Computed values

- (010) C₂H₇FeO₈P surface (P2₁/c, no. 14), top layer H, then O, from the bulk band edges: HSE06 surface electron affinity 1.22 eV
- HfZr₂N₄ (Cmcm, no. 63): r2SCAN mean Hf Bader volume 11.0 Å3, mean Zr Bader volume 10.4 Å3, mean N Bader volume 13.3 Å3
- Ta₂Ge (I4/mcm, no. 140): r2SCAN heat of formation -0.33 eV/atom
- NiFeO3 (R3): r2SCAN+U mean Ni Bader volume 8.5 Å3, mean Fe Bader volume 7.0 Å3, mean O Bader volume 11.0 Å3
- TiPdB (Cmcm, no. 63): r2SCAN Re(ε) at 633 nm 4.4, imaginary part of the dielectric function at 633 nm 21
- sodium metathioborate (R3̄c, no. 167), valence-band holes: HSE06 + spin-orbit coupling maximum power factor divided by relaxation time at 300 K 8.1 ×10¹⁰ W/(m K² s), maximum power factor divided by relaxation time at 600 K 22 ×10¹⁰ W/(m K² s), maximum power factor divided by relaxation time at 900 K 31 ×10¹⁰ W/(m K² s)
- Ca3AlAs3 (Pnma), at 300 K: r2SCAN median mean free path of heat carriers 16 nm, median v_g (heat carriers) 2.3 km/s, median lifetime of heat-carrying phonons 6.7 ps
- a-La-Al-O (cation ratio La:Al = 72:28): r2SCAN+rVV10 (remark: a learned potential made the glass) density 5.590 g cm⁻³, elastic modulus (E) 79.641 GPa, average coordination number of the cations 5.912, average bond length 2.342 angstrom, formation energy -3.574 eV/atom